First-principles data

At the r2SCAN, from the Fermi surface level, triclinic Ag4Zn3Al2 (P-1) shows an average unscreened plasma frequency of 6.86 eV.

According to GGA-PBEsol, MgSnSe2 (P-6m2) (on the lattice of MgZnSe2) has a mean nearest-neighbour (NN) spacing of 2.514 Å and a Sn-site bond length averaged over the 5 nearest neighbours of 2.638 Å.

At the r²SCAN level, the 193Ir Mössbauer spectrum of Sc2Ir2Ga3Ge (Cm) shows a mean IS (vs. metallic Ir) of 0.45 mm/s.

According to GGA-PBEsol, HfMnC (P-62m) (-2.4% biaxial strain in the (0001) plane) has a mean density of states in a window of roughly ±0.2 eV centred on EF of 0.719 states/eV per atom, a strain energy per atom of 23.98 meV per atom and an average in-plane normal stress (+ tensile, − compressive) of -14.19 GPa.

At the LDA level, monoclinic C6Cl2N2S4 (P21/c) (+1.2% biaxial strain in the (001) plane) shows a direction-averaged hole mass mh (harmonic mean) of 3.425 m0.

At the r2SCAN with HSE06 band edges level, C on O's site in CaP2O6 (Cc) (site 4a at 0.11 0.1 0.54, in the growth that favours it most) shows a defect formation energy at the valence band maximum (q = +1) of 0.35 eV, a defect formation energy at the valence band maximum (q = 0) of 4.00 eV, a defect formation energy at the valence band maximum (q = -1) of 7.96 eV and a defect formation energy at the valence band maximum (q = -2) of 13.08 eV.

At the r2SCAN with spin–orbit coupling level, positive charge carriers (holes) in tetragonal CuAlBr4 (cuprous aluminum tetrabromide) (P-42c) (remark: The holes are so heavy that they may hop rather than move in bands, which the calculation assumes) shows a S at carrier concentration 1e+18 cm⁻³ and T = 600 K of 813 μV K⁻¹, a S at carrier concentration 1e+19 cm⁻³ and T = 600 K of 615 μV K⁻¹, a S at carrier concentration 1e+20 cm⁻³ and T = 600 K of 418 μV K⁻¹ and a S at carrier concentration 1e+21 cm⁻³ and T = 600 K of 230 μV K⁻¹.

According to r2SCAN+rVV10, monoclinic RbLuFeS3 (P21/m) has a dNN(Fe–S) of 2.28 Å, a dNN(Lu–S) of 2.63 Å and a dNN(Rb–S) of 3.28 Å.

At the r²SCAN level, amorphous Ta40Ti36Si24 (remark: a learned potential made the glass) shows a harmonic vibrational heat capacity per unit mass at 100 K of 0.143 J/g·K, a harmonic vibrational heat capacity per unit mass at 150 K of 0.188 J/g·K, a harmonic vibrational heat capacity per unit mass at 200 K of 0.212 J/g·K, a harmonic vibrational heat capacity per unit mass at 250 K of 0.227 J/g·K, a harmonic vibrational heat capacity per unit mass at room temperature of 0.235 J/g·K and a harmonic vibrational heat capacity per unit mass at 400 K of 0.245 J/g·K.

At the r2SCAN with HSE06 band edges level, the v_{Ba} defect in trigonal BaSr2MgSi2O8 (P-3m1) (remark: further charges may be stable) shows a N_unpaired (q = -1) of 1 and a N_unpaired (q = -2) of 0.00.

At the r²SCAN level, C1b MnNiSb shows a R at λ = 450 nm of 44 %, a R at λ = 550 nm of 39 %, a R at λ = 633 nm of 36 % and a R at λ = 650 nm of 36 %.

At the HSE06 level, ScIn2S4 (Imma) shows a computed electronic band gap of 0.0 eV.

At the r²SCAN level, rhombohedral Sr3Rh7Ga2 (R-3m) shows a R at λ = 450 nm of 57 %, a R at λ = 550 nm of 63 %, a R at λ = 633 nm of 67 % and a R at λ = 650 nm of 67 %.

According to r2SCAN+rVV10, monoclinic SbAs2P (Pm) (at 300 K) (remark: metallic, and in good metals electrons carry most of the heat; the lattice part leaves out scattering by electrons, so may be too high) has a phononic part of the thermal conductivity of 6.8 W/m-K, a lattice thermal conductivity κl in the absence of isotopic disorder of 6.9 W/m-K, a polycrystalline lattice thermal conductivity (100 nm grain size) of 4.8 W/m-K, a lattice thermal diffusivity of 4.2 mm²/s, a volumetric heat capacity at constant volume of 1.63 MJ/(m³ K) and a heat-capacity-weighted anharmonic phonon linewidth as a percentage of frequency of 0.83.

According to r²SCAN, monoclinic BaWTeO5F2 (P21/c) has a static dielectric constant ε0 of 17.

At the r²SCAN level, hexagonal NdN (neodymium(III) nitride) (P63mc) shows a max. k_t² of 33.4 %, a largest d33 over all crystal orientations of 62.3 pC/N, a highest longitudinal piezoelectric stress constant of 3.69 C/m2, a largest thin-film transverse piezoelectric coefficient e31,f of 3.45 C/m2, a maximum longitudinal piezoelectric voltage coefficient of 128.4 mV m/N and a maximum energy harvesting figure of merit e31,f²/ε of 36.3 GPa.

At the r²SCAN level, monoclinic Ba3MoO6 (C2/m) (-0.75% biaxial strain in the (001) plane) (remark: without LO-TO splitting) shows an ω_max(Γ) of 762 cm^-1.

According to r²SCAN, orthorhombic Mn3Al4 (Immm) has a root-mean-square band velocity at EF of 3.20 10⁵ m/s, a Drude plasma frequency for E ∥ a of 2.39 eV, a b-axis plasma frequency of 3.89 eV and a c-axis plasma frequency of 3.00 eV.

At the r²SCAN level, hexagonal NbNi6Al (P-6m2) shows an absolute value of eQV_zz/h at the aluminum nucleus of 0.464 MHz and a highest NQR transition frequency for Al of 0.139 MHz.

At the r2SCAN with HSE06 band edges level, the v_{S} defect in rhombohedral CdGaPS (R3m) shows a zero-phonon transition energy for electron capture by the q = +2 defect of 1.35 eV, a reorganisation energy λ for electron capture by a centre of charge +2 of 0.85 eV, a mean phonon energy of the q → q − 1 electron-capture transition with q = +2 of 11 meV, a lower bound on the Huang–Rhys factor S for electron capture in charge state +2 of 76.9, a classical barrier for nonradiative electron capture in the +2 charge state of 0.07 eV and an Eem (radiative e⁻ capture, initial charge +2) of 0.50 eV.

At the r²SCAN level, monoclinic Na2La(CO3)(PO4) (P21/m) shows a mean Na Bader volume of 9.2 Å^3, a mean La Bader volume of 18.6 Å^3, a mean C Bader volume of 3.5 Å^3, a mean P Bader volume of 2.9 Å^3 and a mean O Bader volume of 17.1 Å^3.

At the GGA-PBEsol level, orthorhombic NbInPb (Cmcm) (remark: without LO-TO splitting) shows an ω_max(Γ) of 192 cm^-1.

At the r2SCAN+rVV10 level, monoclinic C12H12AgNO3S (P21) shows an effective mass of electrons along the crystallographic b axis of 1.4 m0, an electron eff. mass (5° off the (100) normal) of 7.8 m0 and a conduction-band effective mass at 5° from the c axis of 39 m0.

According to r2SCAN+U, Mn2FeAlO6 (P1) has a Mn 3d electron count per atom (filled states) of 4.9, a VBM-referenced center of mass of the occupied Mn 3d partial DOS of -4.26 eV, a Fe 3d electron count per atom (filled states) of 5.7, a VBM-referenced center of mass of the occupied Fe 3d partial DOS of -6.79 eV, an Al 3p electron count per atom (filled states) of 0.6 and a VBM-referenced center of mass of the occupied Al 3p partial DOS of -5.51 eV.